Formula	Symmetry	Case	Theory	Result
H1 Np1 S1	P-6m2, no. 187	-	r2SCAN	hole effective mass in the ab plane 5.2 m_0; c-axis hole mass m_h,c 0.37 m_0
O4 Sb1 Sc1	P21/c, no. 14	neutral antimony vacancy, supercell of 24 atoms	r2SCAN	calculated electronic gap between occupied and empty levels 0.951 eV